Simulation summary

FrAuO₂ (francium gold oxide) in Cmcm, #63 | r2SCAN+rVV10 shifted to the HSE06 gap | RI (long-wavelength limit) 1.91 | high-frequency dielectric constant 3.63 | index of refraction at 589 nm 1.96 | birefringence in the long-wavelength limit 0.377 | birefringence at 589 nm 0.425 | Abbe number 24
LiAc₂MoO₆ (lithium actinium molybdenum oxide) in P2₁/c, #14 | r2SCAN+U shifted to the HSE06 gap | RI (long-wavelength limit) 2.25 | high-frequency dielectric constant 5.08 | index of refraction at 589 nm 2.05 | birefringence in the long-wavelength limit 0.046 | birefringence at 589 nm 0.275 | direct optical absorption onset E_onset at 1 μm⁻¹ 1.75 eV
Cs2Li2TiSe4 in C222 | r2SCAN+rVV10 shifted to the HSE06 gap | RI (long-wavelength limit) 2.12 | high-frequency dielectric constant 4.47 | index of refraction at 589 nm 2.25 | birefringence in the long-wavelength limit 0.015 | birefringence at 589 nm 0.024 | Abbe number 10
Fe(H₂PO₄)₂·2H₂O in P2₁/c, #14 | r2SCAN+U+rVV10 shifted to the HSE06 gap | RI (long-wavelength limit) 1.58 | high-frequency dielectric constant 2.51 | index of refraction at 589 nm 1.60 | birefringence in the long-wavelength limit 0.055 | birefringence at 589 nm 0.056 | Abbe number 73
InCrF₃ (indium chromium fluoride) in P1̄, #2 | r2SCAN+U+rVV10 shifted to the HSE06 gap | RI (long-wavelength limit) 2.53 | high-frequency dielectric constant 6.38 | birefringence in the long-wavelength limit 1.510 | direct optical absorption onset E_onset at 1 μm⁻¹ 2.11 eV | calculated blueshift of the absorption onset from the bandgap 0.40 eV | direct optical absorption onset E_onset at 10 μm⁻¹ 2.11 eV
Ba2Mg2Sb2O in P63/mmc | r2SCAN+rVV10 shifted to the HSE06 gap | RI (long-wavelength limit) 2.77 | high-frequency dielectric constant 7.68 | index of refraction at 589 nm 3.42 | birefringence in the long-wavelength limit 0.320 | birefringence at 589 nm 0.673 | direct optical absorption onset E_onset at 1 μm⁻¹ 2.17 eV
Rb5LaMo4O16 in P2/m | r2SCAN shifted to the HSE06 gap | RI (long-wavelength limit) 1.83 | high-frequency dielectric constant 3.34 | index of refraction at 589 nm 1.86 | birefringence in the long-wavelength limit 0.033 | birefringence at 589 nm 0.035 | Abbe number 34
Ag2Ta2O3F6 in P212121 | r2SCAN shifted to the HSE06 gap | RI (long-wavelength limit) 1.78 | high-frequency dielectric constant 3.15 | index of refraction at 589 nm 1.80 | birefringence in the long-wavelength limit 0.022 | birefringence at 589 nm 0.025 | Abbe number 37
CsTbZnS3 in Cmcm | r2SCAN+rVV10 shifted to the HSE06 gap | RI (long-wavelength limit) 2.17 | high-frequency dielectric constant 4.70 | index of refraction at 589 nm 2.26 | birefringence in the long-wavelength limit 0.100 | birefringence at 589 nm 0.119 | Abbe number 18
Na₄CaP₂ (sodium calcium phosphide) in R3̄m, #166 | r2SCAN shifted to the HSE06 gap | RI (long-wavelength limit) 2.62 | high-frequency dielectric constant 6.89 | index of refraction at 589 nm 3.14 | birefringence in the long-wavelength limit 0.041 | birefringence at 589 nm 0.076 | direct optical absorption onset E_onset at 1 μm⁻¹ 1.71 eV
Br₂Cl₂Si in C2/c, #15 | r2SCAN+rVV10 shifted to the HSE06 gap | RI (long-wavelength limit) 1.73 | high-frequency dielectric constant 2.98 | index of refraction at 589 nm 1.75 | birefringence in the long-wavelength limit 0.062 | birefringence at 589 nm 0.068 | Abbe number 42
CsNaHg2Br6 in R-3 | r2SCAN+rVV10 shifted to the HSE06 gap | RI (long-wavelength limit) 1.84 | high-frequency dielectric constant 3.40 | index of refraction at 589 nm 1.91 | birefringence in the long-wavelength limit 0.021 | birefringence at 589 nm 0.030 | Abbe number 17
Rb₄La₃NpSe₈ (rubidium lanthanum neptunium selenide) in R3̄m, #166 | r2SCAN+rVV10 shifted to the HSE06 gap | RI (long-wavelength limit) 2.23 | high-frequency dielectric constant 4.97 | index of refraction at 589 nm 2.45 | birefringence in the long-wavelength limit 0.163 | birefringence at 589 nm 0.334 | direct optical absorption onset E_onset at 1 μm⁻¹ 2.17 eV
Br₃Si in C2/m, #12 | r2SCAN+rVV10 shifted to the HSE06 gap | RI (long-wavelength limit) 1.84 | high-frequency dielectric constant 3.40 | index of refraction at 589 nm 1.88 | birefringence in the long-wavelength limit 0.114 | birefringence at 589 nm 0.121 | Abbe number 29
YFe₂O₄ (yttrium iron oxide) in P1̄, #2 | r2SCAN+U shifted to the HSE06 gap | RI (long-wavelength limit) 2.13 | high-frequency dielectric constant 4.53 | index of refraction at 589 nm 2.14 | birefringence in the long-wavelength limit 0.100 | birefringence at 589 nm 0.919 | direct optical absorption onset E_onset at 1 μm⁻¹ 1.85 eV
Ba₂S₇Si₂Zn in C2/c, #15 | r2SCAN+rVV10 shifted to the HSE06 gap | RI (long-wavelength limit) 2.15 | high-frequency dielectric constant 4.64 | index of refraction at 589 nm 2.23 | birefringence in the long-wavelength limit 0.030 | birefringence at 589 nm 0.030 | Abbe number 23